Simulation summary

| Compound | Symmetry | System | Method | Result |
|---|---|---|---|---|
| AlGaMgSe<sub>2</sub>Te<sub>2</sub> | P1 | p-type conduction | r²SCAN + spin-orbit coupling | Seebeck coefficient at 600 K (doping 1e+18 per cm³) 710 μV/K; Seebeck coefficient at 600 K (doping 1e+19 per cm³) 511 μV/K; Seebeck coefficient at 600 K (doping 1e+20 per cm³) 316 μV/K; Seebeck coefficient at 600 K (doping 1e+21 per cm³) 137 μV/K |
| AlRu<sub>3</sub>Y<sub>2</sub> | R-3m | - | r²SCAN | bulk modulus 142 GPa |
| Hf2Pd on H-terminated diamond(110) | - | - | r²SCAN | interface energy 0.39 J/m² |
| Br<sub>4</sub>Pd<sub>4</sub>Te<sub>3</sub> | P-1 | - | r²SCAN+rVV10 shifted to the HSE06 gap | calculated onset above band gap 0.20 eV; onset of direct absorption at 10 per μm 1.83 eV; direct absorption at 589 nm 21 per μm; efficiency of an ideal solar cell 0.5 μm thick by direct absorption 26.6 % |